DFT results

In1 La1 Mg1 Te3 in Cmcm, No. 63; r2SCAN with spin–orbit coupling; magnitude of the valence-band spin splitting: 0.00 meV; coefficient α of the SOC-induced valence-band spin splitting: 0.00 eV Å; spin splitting Δ$_{CB}$: 0.00 meV; conduction-band spin-splitting coefficient α: 0.00 eV Å
Cu1 Ni1 Rh4 in P3m1, No. 156, under uniaxial strain of -1.6% in the [0001] direction; DFT-PBEsol; net magnetization: 0.24 Bohr magnetons per atom
Ag2MnAsSe4 in I-4; r2SCAN+rVV10; Mn-site V$_{zz}$: 0.06 ×10²¹ V/m²; asymmetry parameter η of the Mn EFG tensor: 0.00; magnitude of e²qQ/h at the Mn site: 0.489 MHz; highest nuclear quadrupole resonance frequency of manganese: 0.147 MHz; As-site V$_{zz}$: -0.29 ×10²¹ V/m²; asymmetry parameter η of the As EFG tensor: 0.00
chalcopyrite MgSiP$_{2}$, under uniaxial strain of +0.5% in the [100] direction; PET-OMAD-S (machine-learned potential); total energy per atom referenced to zero strain: 0.130 meV per atom; uniaxial stress (tension positive): 0.369 GPa